Calculated properties

r²SCAN run on Pb2B2O5 (C2/c) finished: atomic volume = 14.8 Å³ per atom
HSE06 run on BaCeN2 (barium cerium nitride) (P63/mmc) finished: calculated minimum direct energy gap = 1.70 eV